| Formula | Space group | Theory | Hull distance [meV/atom] | Crystal binding energy relative to isolated atoms [eV/atom] | Crystallographic density D_x [g/cc] |
|---|---|---|---|---|---|
| AlIn3As4 | P-43m, #215 | r2SCAN+rVV10 | 8 | 3.41 | 5.23 |